trigonal Ni2H in P-3m1 by r2SCAN meta-GGA (remark: metallic, and in good metals electrons carry most of the heat) -> bulk modulus divided by modulus of rigidity 2.58, longitudinal sound velocity v_L 6.14 km s⁻¹, shear wave velocity 3.10 km s⁻¹, average sound velocity 3.48 km s⁻¹, Debye characteristic temperature 525 K, theoretical minimum κ_L 1.8 W m-1 K-1